First-principles data

* RbGd<sub>2</sub>CuSe<sub>4</sub> [Cmcm, #63]: r²SCAN+rVV10 constant-volume specific heat capacity at 298 K 0.248 J/g·K